DFT (PBEsol) run on Si3Sn (R3m) finished: volume of the unit cell (hexagonal axes) = 279.5 Å³, number of formula units Z = 3
MACE-MPA-0 (machine-learned potential) run on Sr2CuO2F2 (I4/mmm) finished: volume of the unit cell (14 atoms) = 208.8 Å³, volume per atom = 14.91 Å³
DFT (r2SCAN) run on Hf3ZrMn2 (P4/mmm) finished: volume of the unit cell = 118.1 Å³, number of formula units Z = 1
MACE-MPA-0 (machine-learned potential) run on AlRuTi (I4mm) finished: volume of the unit cell = 89.08 Å³, number of formula units Z = 2